According to r2SCAN with spin–orbit coupling, electron transport in aluminum chloride (space group #12) has a Seebeck coefficient S at room temperature and doping concentration 1e+18 cm⁻³ of -564 μV K⁻¹, a Seebeck coefficient S at room temperature and doping concentration 1e+19 cm⁻³ of -368 μV K⁻¹, a Seebeck coefficient S at room temperature and doping concentration 1e+20 cm⁻³ of -185 μV K⁻¹ and a Seebeck coefficient S at room temperature and doping concentration 1e+21 cm⁻³ of -65 μV K⁻¹.
At the DFT (r2SCAN) level, Zn$_{3}$SeTe$_{2}$ (space group #186) shows a harmonic average of the effective mass of holes over crystal directions of 0.277 mₑ.
According to r2SCAN and HSE06, BaBiRuO$_{6}$ (space group #149) has a strongest infrared line wavenumber of 428 1/cm, an intensity of the strongest IR band of 3716 km/mol, a total IR intensity of 7708 km/mol and a highest polar longitudinal optical phonon frequency of 648 1/cm.
According to DFT (r2SCAN), ScRuNiAl (space group #216) has an elastic constant C$_{44}$ of 88.92 GPa, a Poisson's ratio (Hill) of 0.270, a polycrystalline longitudinal elastic wave velocity v$_{l}$ of 6.445 km s⁻¹, a polycrystalline transverse sound velocity of 3.618 km s⁻¹ and a θ$_{D}$ from the mean sound velocity of 495.9 K.
According to DFT (r2SCAN), MnNiIrAl (space group #216) has a mean atomic volume of 13 Å3/atom.
According to DFT (r2SCAN), HfZrNiSi₂ (space group C2/m) has a mean atomic volume of 16 Å3/atom.
At the DFT (r2SCAN) level, Pd$_{3}$In$_{2}$As (space group #63) shows a real part of the relative permittivity at 633 nm of -7.3 and an imaginary part of the dielectric function at 633 nm of 15.
According to r2SCAN+rVV10, C$_{13}$H$_{11}$F$_{6}$N$_{4}$P (space group #11) has a mean atomic volume of 10 Å3/atom.
According to DFT (r2SCAN), Pr$_{4}$NS$_{3}$Cl$_{3}$ (space group #186) has a k²_max (thickness-shear mode) of 0.5 %, a thin-film piezo coefficient e31f (max.) of 0.16 C/m2 and a highest piezoelectric harvester figure of merit of 0.21 GPa.
At the r2SCAN shifted to the HSE06 gap level, Na$_{7}$Ga$_{2}$P$_{5}$ (space group #11) shows a refractive index at 589 nm in a direction 50° from the a axis of 3.11, a RI at 589 nm (22° from the c axis) of 3.18 and a b-axis refractive index at 589 nm of 3.33.
According to r2SCAN+rVV10 with HSE06 band edges, antisite Se on the Zn sublattice (SeZn) in ordered Mg$_{0.5}$Zn$_{0.5}$Se (space group #115) (at the allowed chemical potentials that minimize its formation energy) has an E$_{form}$ (E$_{F}$ at midgap) of 1.71 eV.
According to DFT (r2SCAN), SrNiSi$_{3}$ (space group #107) has a mean onsite force constant of the strontium atoms of 116 N/m, a mean onsite force constant of the nickel atoms of 154 N/m and a mean onsite force constant of the silicon atoms of 114 N/m.
According to r2SCAN+rVV10, La$_{4}$Ni$_{4}$Bi$_{3}$Sb$_{5}$ (space group #115) has a plasma frequency ω$_{p}$ of 3.66 eV, a r.m.s. Fermi speed of 4.57 ×10⁵ m/s, a λ × ρ$_{0}$ of 18.9 ×10⁻¹⁶ Ω m², a lowest plasma frequency ω$_{p}$ of 1.84 eV, a highest plasma frequency ω$_{p}$ in any direction of 4.29 eV and an electrical resistivity times electron mean free path (ρ·λ) for transport along the best axis of 14.2 ×10⁻¹⁶ Ω m².
According to DFT (r2SCAN), Ag$_{2}$HgGeS$_{4}$ (space group #121) has a formation energy from the elements of -0.3 eV per atom.
According to DFT (PBEsol), Sc2GaAlN4 (space group C2/m) has a bulk elastic modulus of 226 GPa.
According to DFT (r2SCAN), CoSn-type RhPb has an electronic density of states N(E$_{F}$) with SO coupling of 0.36 per eV per atom.
According to DFT (PBEsol), strontium stannate (space group #167) has a lowest zone-center optical phonon frequency (negative if imaginary) of -28.84 1/cm.
At the DFT (r2SCAN) level, Zr$_{2}$Ir$_{3}$Si (space group #166) shows an ε$_{2}$^inter(3 eV) of 16 and an ε$_{2}$^inter(5 eV) of 10.
According to r2SCAN+rVV10, ZrMo$_{2}$(110) [Fd$\bar{3}$m] grown on HgCdTe$_{2}$(100) [P$\bar{4}$m2] [zincblende (110)] has a minimum distance across the interface d$_{min}$ of 2.83 angstrom and a dipole potential step across the interface of -0.42 eV.
According to r2SCAN+rVV10, Fr$_{3}$Ag$_{2}$Br$_{7}$ (space group #139) has a ħω_p (intraband, unscreened) of 2.23 eV, a lowest bare plasma energy over all polarisations of 0.21 eV, a lowest plasmon energy ħω_pl of 1.79 eV, a transparency window width above the plasmon energy of 0.00 eV, a solar absorptance α$_{s}$ (opaque) of 71 % and a daylight transmission at 10 nm thickness of 94 %.
At the r2SCAN with HSE06 band edges level, Er on the Cu site in ErCuS₂ (space group Pnma) shows a N$_{unpaired}$ (excluding 4f, q = +2) of 0.00 and a N$_{unpaired}$ (excluding 4f, q = +1) of 1.
At the PBEsol+D3(BJ) level, thortveitite-type In2Ge2O7 (space group C2/m) shows an electron effective mass m* of 0.24 mₑ.
According to DFT (PBEsol), Li$_{2}$HgSiSe$_{4}$ (space group #82) has a formation energy from the elements of -0.7 eV per atom.
At the r2SCAN+U level, ZnNi$_{2}$AsO$_{6}$ (space group #1) shows a convex hull distance ΔE$_{hull}$ of 43 meV per atom and a theoretical density of 6.08 g/cm^3.